Sr3Cu4Zn7 in C2/m | DFT-r2SCAN | DOS at EF: 0.51 per eV per atom
YSc2Pd9 in P4/mmm | DFT-r2SCAN | DOS at EF: 0.52 per eV per atom
K8Au2OSe in Cmmm | DFT-r2SCAN | DOS at EF: 0.28 per eV per atom
Sr2RhPt3Sb4 in P-4m2 | DFT-r2SCAN | DOS at EF: 0.57 per eV per atom
Hf2MnFe in Fm-3m | DFT-r2SCAN | DOS at EF: 1.03 per eV per atom
CaLa4Al5 in P4/mmm | DFT-r2SCAN | DOS at EF: 0.56 per eV per atom
SrPdZrTe3 in P21/m | r2SCAN+rVV10 | DOS at EF: 0.10 per eV per atom
Ca2Pt4Ge3Sb in P-4m2 | DFT-r2SCAN | DOS at EF: 0.39 per eV per atom
Zr2PdCu2 in P4/mbm | DFT-r2SCAN | DOS at EF: 0.83 per eV per atom
Sc8P3NS3 in R-3m | DFT-r2SCAN | DOS at EF: 0.52 per eV per atom
Ti2PtCu3 in Fddd | DFT-r2SCAN | DOS at EF: 0.44 per eV per atom
GdScSi in I4/mmm | DFT-r2SCAN | DOS at EF: 0.45 per eV per atom
Ni2Ru in C2/m | DFT-r2SCAN | DOS at EF: 1.10 per eV per atom
Sn3TeSe8 in R-3m | r2SCAN+rVV10 | DOS at EF: 0.048 per eV per atom
Mg3Rh3Sb in R-3m | DFT-r2SCAN | DOS at EF: 0.46 per eV per atom
SrCaAgSi3 in Fmmm | DFT-r2SCAN | DOS at EF: 0.14 per eV per atom